Computed values

[r²SCAN with HSE06 band edges] MoSrN₃ (space group P1), point defect V_N, 1a site at x = 0.65, y = 0.38, z = 0.68, in equilibrium with the competing phases the host would decompose into (remark: further charges may be stable): defect formation energy at mid-gap = -0.66 eV
[r²SCAN+rVV10 with HSE06 band edges] AlIn₃As₄ (space group P4̄3m), point defect Mg_In, Δμ at the growth limit of lowest defect ΔHf: defect formation energy at mid-gap = 0.47 eV
[r²SCAN with HSE06 band edges] Al₅C₃N (space group P6₃mc), point defect P_C, at (0, 0, 0.35) on Wyckoff site 2a, growth optimized to form this defect: defect formation energy at mid-gap = 1.67 eV
[r²SCAN+rVV10 with HSE06 band edges] Ge₂SeS (space group Pmc2₁), Ge-site vanadium, 2b site (0.5, 0.36, 0.25), under growth conditions most favorable to the defect (remark: further charges may be stable): defect formation energy at mid-gap = 1.46 eV
[r²SCAN with HSE06 band edges] ZnCu₂SiTeS₃ (space group Cm), point defect V_Te, Δμ at the growth limit of lowest defect ΔHf (remark: further charges may be stable): defect formation energy at mid-gap = 2.04 eV
[r²SCAN with HSE06 band edges] La₂SrO₄ (space group Fd3̄m), point defect Mg_La, Δμ at the growth limit of lowest defect ΔHf (remark: further charges may be stable): defect formation energy at mid-gap = 1.08 eV
[r²SCAN with HSE06 band edges] TiMgN₂ (space group R3̄m), point defect V_N, Δμ at the growth limit of lowest defect ΔHf (remark: further charges may be stable; By its imaginary polar vibration the perfect crystal would distort at 0 K, and these numbers are for the undistorted form): defect formation energy at mid-gap = -0.69 eV
[r²SCAN with HSE06 band edges] MgB₇ (space group Imma), point defect V_Mg, Wyckoff 4e, fractional coordinates (0, 0.25, 0.63), defect formation energy minimized over allowed chemical potentials: defect formation energy at mid-gap = 0.81 eV
[r²SCAN with HSE06 band edges] InCuSrS₃ (space group P2₁/m), point defect Mg_Cu, Δμ at the growth limit of lowest defect ΔHf (remark: further charges may be stable): defect formation energy at mid-gap = 0.87 eV
[r²SCAN+rVV10 with HSE06 band edges] wurtzite AlSb (space group P63mc), Be on Al's site, in the growth that favours it most: defect formation energy at mid-gap = -0.03 eV
[r²SCAN with HSE06 band edges] ScSe₂ (space group C2/m), point defect Hᵢ, Δμ at the growth limit of lowest defect ΔHf: defect formation energy at mid-gap = 1.35 eV
[r²SCAN+rVV10 with HSE06 band edges] SnBa₃TeS₄ (space group Cmcm), point defect Sn_Ba, 4c site at fractional coordinates (0, 0.05, 0.25), growth optimized for forming this defect (remark: further charges may be stable; From another starting structure this defect rearranged the whole cell, so a lower form exists, its energies are upper limits, and its levels may be wrong): defect formation energy at mid-gap = 0.64 eV
[r²SCAN+rVV10 with HSE06 band edges] hexagonal BN, point defect K_B, Δμ at the growth limit of lowest defect ΔHf: defect formation energy at mid-gap = 6.61 eV
[r²SCAN with HSE06 band edges] Cu2CdGeSe2S2 (space group C2), Cu vacancy, in the growth that favours it most: defect formation energy at mid-gap = 0.33 eV
[r²SCAN with HSE06 band edges] CuAu-ordered AlGaN₂, point defect V_Ga, Δμ at the growth limit of lowest defect ΔHf: defect formation energy at mid-gap = 7.35 eV
[r²SCAN with HSE06 band edges] C40 CrSi₂ (space group P6₂22), point defect V_Si, Δμ at the growth limit of lowest defect ΔHf (remark: further charges may be stable): defect formation energy at mid-gap = 0.17 eV